DFT results

Crystal, Space group, Functional, Result
Cu2Ga2TeS3, C2, r²SCAN, unit cell volume 329.1 Å³; number of formula units Z 2
In3GaAs4, Cm, GGA-PBE, unit cell volume 449.7 Å³; number of atoms in the cell 16
In4Al2NSb2As3, Pm, PET-OMat-S (machine-learned potential), unit cell volume 323.9 Å³; number of atoms in the cell 12
HoRuB4, Pbam, r²SCAN, unit cell volume (Z = 4) 240.5 Å³
InNaO, P4/mmm, SevenNet-l3i5 (machine-learned potential), unit cell volume 49.54 Å³; number of atoms in the cell 3
Ga3AlN2P2, R3m, GGA-PBEsol, unit cell volume (hexagonal axes) 371.9 Å³; number of formula units Z 3
Fe2OBr3, C2/m, r²SCAN+U+rVV10, unit cell volume (24 atoms) 524.6 Å³; volume per atom 21.86 Å³
Ti2CSn, Ama2, GGA-PBEsol, unit cell volume 290.4 Å³; number of formula units Z 4
FeCo3Zn2, Cmmm, r²SCAN, unit cell volume (Z = 4) 279.4 Å³; volume per atom 11.64 Å³
MnCoS2, P-4m2, rVV10, unit cell volume (4 atoms) 66.44 Å³; volume per atom 16.61 Å³
Pd4Bi, I4/m, GGA-PBE, unit cell volume (Z = 2) 172.4 Å³
Sr3LaZnRuO8, Amm2, r²SCAN, unit cell volume 387.5 Å³; number of atoms in the cell 28; volume per atom 13.84 Å³